r²SCAN predicts that rhombohedral Al3Pt4La [R-3m, #166] has a volume of the unit cell (hexagonal axes) of 424.8 Å³ and a number of atoms in the cell of 24.
PET-OMat-S (machine-learned potential) predicts that MgY2Se4 [Fd-3m] has a volume of the unit cell of 1595 Å³ and a number of atoms in the cell of 56.
r²SCAN gives monoclinic RuPtCa2O6 [C2/m, #12] a volume of the unit cell (20 atoms) of 232.8 Å³.
PBEsol predicts that CdMgTe2 [P3m1] has a volume of the unit cell of 135.3 Å³ and a number of atoms in the cell of 4.
r²SCAN gives orthorhombic In3Pd5 [Pbam, #55] a volume of the unit cell (Z = 2) of 267.5 Å³.
r2SCAN+rVV10 gives orthorhombic Te [Pmc2_1, #26] a volume of the unit cell (4 atoms) of 130.7 Å³.
PET-MAD-S 1.6 (machine-learned potential) gives cubic Pt6Sc2B [Fm-3m, #225] a volume of the unit cell (Z = 4) of 548.6 Å³.
r²SCAN predicts that cubic Zn3Sb2 [Pn-3m, #224] has a volume of the unit cell (10 atoms) of 247.7 Å³ and a volume per atom of 24.77 Å³.